At the DFT-LDA level, RbBrF6 (rubidium hexafluorobromate) [No. 166] shows a volume of the unit cell (hexagonal axes) of 364.6 Å³ and a number of atoms in the cell of 24.
At the SevenNet-l3i5+D3(BJ) (machine-learned potential) level, BaNb2O8Pb2 [No. 160] shows a unit cell volume (hexagonal axes, 39 atoms) of 670.9 Å³.
According to MACE-MPA-0 (machine-learned potential), BaNb2O6Sn [No. 123] has a conventional cell volume of 141.3 Å³, a number of atoms in the cell of 10 and a volume per atom of 14.13 Å³.
According to MACE-MPA-0 (machine-learned potential), ZnTi2O4 [Fd-3m] has a unit-cell volume of 626.1 Å³ and a number of formula units Z of 8.
According to rev-vdW-DF2, HfS6SnZr [No. 148] has a unit cell volume (hexagonal axes) of 1225 Å³, a number of atoms in the cell of 54 and a volume per atom of 22.69 Å³.
According to PBE+U, Mn2NaO6Y [No. 31] has a volume of the conventional unit cell (Z = 2) of 212.2 Å³.
At the PET-MAD-S 1.6 (machine-learned potential) level, Sc3InB2N6 [C2] shows a cell volume of 299.3 Å³, a number of formula units Z of 2 and a volume per atom of 12.47 Å³.
At the GGA-PBEsol level, Ca2Pt2Al [Immm] shows a cell volume of 208.0 Å³ and a number of atoms in the cell of 10.
According to r2SCAN+rVV10, Be2F5Rb [No. 157] has a volume of the unit cell of 103.7 Å³ and a number of atoms in the cell of 8.
At the HSE level, AgCuTi [No. 107] shows a volume of the unit cell (Z = 2) of 91.75 Å³.
According to MACE-MPA-0 (machine-learned potential), AgBrClLi [No. 123] has a conventional cell volume of 88.82 Å³ and a number of atoms in the cell of 4.
At the GGA-PBEsol level, BSb (boron antimonide) [No. 186] shows a unit cell volume (Z = 2) of 70.98 Å³.